When PbAs2Te4 in C2/m is calculated with r²SCAN+rVV10, the conventional cell volume (Z = 8) is 1776 Å³ and the volume per atom is 31.71 Å³.

When AgCo3Pd2Sb6 in R-3 is calculated with PET-OMat-S (machine-learned potential), the cell volume (hexagonal axes) is 696.9 Å³ and the number of atoms in the cell is 36.

When BFe in Pnma is calculated with DFT (PBEsol), the unit cell volume is 61.87 Å³, the number of formula units Z is 4 and the volume per atom is 7.733 Å³.

We ran DFT (r2SCAN) on NOP in Cc and found that its cell volume V (Z = 12) is 418.7 Å³.